First-principles data

With r2SCAN, we obtain for Sn7Ge3Pb2 [P3m1] a formation enthalpy of 0.1 eV/atom. Calculations on trigonal InGaS3 [P31c, no. 159] with r2SCAN+rVV10 yield a formation enthalpy of -0.8 eV/atom.